Calculated properties

At the DFT-HSE06 level, tetragonal Ba4Zr3TiO12 (space group P4/mmm, no. 123) shows a unit-cell volume (20 atoms) of 284.4 Å³.

At the BEEF-vdW level, tetragonal YRhAu2 (space group I4/mmm, no. 139) shows a unit-cell volume (Z = 2) of 152.1 Å³.

At the r²SCAN+rVV10 level, ThPSe (space group P4/nmm) shows a unit-cell volume of 139.0 Å³ and a number of formula units Z of 2.

At the MACE-MPA-0 (machine-learned potential) level, Ba3CoO6 (space group C2/m) shows a unit-cell volume of 326.9 Å³ and a number of formula units Z of 2.

At the DFT-PBE level, LaYS3 (space group P3m1) shows a unit-cell volume of 126.0 Å³ and a number of formula units Z of 1.

At the DFT-HSE06 level, orthorhombic U3O8 (space group Cmmm, no. 65) shows a unit-cell volume (22 atoms) of 331.9 Å³ and a volume per atom of 15.09 Å³.

At the vdW-DF-C09 level, CaAu3B (space group P-6m2) shows a unit-cell volume of 87.32 Å³, a number of formula units Z of 1 and a volume per atom of 17.46 Å³.

According to B3LYP, rutile CrO2 (space group P42/mnm) has a unit-cell volume (Z = 2) of 57.24 Å³.

According to DFT-r2SCAN, monoclinic Mg4CdZnO6 (space group Pm, no. 6) has a unit-cell volume (Z = 1) of 183.4 Å³.

At the PET-OMat-S (machine-learned potential) level, trigonal VNbN2 (space group P3m1, no. 156) shows a unit-cell volume of 48.73 Å³ and a number of atoms in the cell of 4.

According to DFT-r2SCAN, SiS2 (space group I212121) has a unit-cell volume (Z = 8) of 517.7 Å³.

According to r²SCAN+U, cubic Cu2O(SeO3) has a unit-cell volume (Z = 8) of 714.0 Å³.

According to DFT (LDA), monoclinic Cd2Sn2As2PSb (space group C2, no. 5) has a unit-cell volume of 444.6 Å³ and a number of formula units Z of 2.

At the DFT-r2SCAN level, hexagonal TbNi3Ga2 (space group P6/mmm, no. 191) shows a unit-cell volume of 263.9 Å³ and a number of atoms in the cell of 18.

At the DFT-r2SCAN level, monoclinic BaLiBiTe3 (space group P21/m, no. 11) shows a unit-cell volume of 421.7 Å³, a number of atoms in the cell of 12 and a volume per atom of 35.14 Å³.

At the DFT-r2SCAN level, orthorhombic BaTi2O5 (space group Cmce, no. 64) shows a unit-cell volume of 844.2 Å³, a number of atoms in the cell of 64 and a volume per atom of 13.19 Å³.